orthorhombic calcium niobium nitride (Ca3NbN3) [Cmcm, orthorhombic], point defect C_N (6-fold site), site fraction 1/12 by hybrid DFT (HSE06) → calculated energy gap between occupied and unoccupied states 0.000 eV
rhombohedral Bi2Se3 [R-3m, rhombohedral], point defect Na_Bi, site fraction 1/14 by DD-r²SCANH (remark: doubtful: the k-mesh, or the interpolation on it, may be too coarse) → calculated energy gap between occupied and unoccupied states 0.110 eV
monoclinic SnGe2Si4 [Cm, monoclinic], point defect Bi_Sn (next to 4 Si), site fraction 1/6 by r²SCAN+SOC → calculated energy gap between occupied and unoccupied states 0.000 eV
orthorhombic indium gallium phosphide (In2GaP3) [Pmm2, orthorhombic], point defect Ge_P (site 4 of 4), site fraction 1/12 by hybrid DFT (HSE06) → calculated energy gap between occupied and unoccupied states 0.000 eV
ZrTiGe2Te2 [P4mm] by hybrid DFT (HSE06) → calculated energy gap between occupied and unoccupied states 0.089 eV
triclinic TaNb5As2P4 [P1, triclinic] by hybrid DFT (HSE06) → calculated energy gap between occupied and unoccupied states 0.000 eV
Cu2ZnSiSe4 [Pmn21], Pb substituting for Si, 1 in 4 by hybrid DFT (HSE06) → calculated energy gap between occupied and unoccupied states 0.776 eV
rhombohedral lithium copper chloride (Li4CuCl5) [R3m, rhombohedral], point defect Pd_Li (site 3 of 4), site fraction 1/16 by hybrid DFT (HSE06) → calculated energy gap between occupied and unoccupied states 1.786 eV, total spin magnetic moment of the cell 1 Bohr magnetons, maximum local spin moment 0.674 Bohr magnetons
orthorhombic strontium lead titanium oxide (SrPb3Ti4O12) [Amm2, orthorhombic], point defect In_Pb (site 1 of 3), site fraction 1/6 by hybrid DFT (HSE06) → calculated energy gap between occupied and unoccupied states 1.275 eV, total spin magnetic moment of the cell 1 Bohr magnetons, maximum local spin moment 0.467 Bohr magnetons
orthorhombic MoPO4 [Cmcm, orthorhombic], substitutional vanadium impurity at the Mo site, site fraction 1/8 by hybrid DFT (HSE06) (remark: not the ground state) → calculated energy gap between occupied and unoccupied states 1.887 eV, total spin magnetic moment of the cell 23 Bohr magnetons, maximum local spin moment 1.996 Bohr magnetons
CdHg6Te7 [Cm], Bi substituting for Te (site 2 of 7), 1 in 21 by hybrid DFT (HSE06) → calculated energy gap between occupied and unoccupied states 0.000 eV
tetragonal Hg2SeTe [I-42d, tetragonal] by hybrid DFT (HSE06) → calculated energy gap between occupied and unoccupied states 0.000 eV
monoclinic Ag2GeSTe2 [Cm, monoclinic] by DFT (LDA) → calculated energy gap between occupied and unoccupied states 0.000 eV
orthorhombic magnesium mercury sulfide (Mg3HgS4) [Cmmm, orthorhombic], neutral point defect S_Hg, simulation box of 32 atoms by optB88-vdW → calculated energy gap between occupied and unoccupied states 0.230 eV
orthorhombic lead selenide (PbSe3) [Pnma, orthorhombic], point defect P_Se (2-fold site), site fraction 1/24 by DFT (r2SCAN) → calculated energy gap between occupied and unoccupied states 0.000 eV
triclinic Cd3Hg2Se4Te [P1, triclinic], point defect Cu_Hg (next to 2 Se and 2 Te), site fraction 1/6 by vdW-DF → calculated energy gap between occupied and unoccupied states 0.000 eV
rhombohedral Al7As5Sb2 [R3m, rhombohedral], point defect Sn_Al (site 7 of 7), site fraction 1/21 by DFT (r2SCAN) → calculated energy gap between occupied and unoccupied states 0.000 eV
cubic barium strontium oxide (BaSr2O) [Fd-3m, cubic] by rev-vdW-DF2 → calculated energy gap between occupied and unoccupied states 0.000 eV
rhombohedral InSbGeTe4 [R3m, rhombohedral], neutral point defect Sb_Te (next to 3 Ge and 3 Sb), simulation box of 28 atoms by r²SCAN+rVV10 → calculated energy gap between occupied and unoccupied states 0.000 eV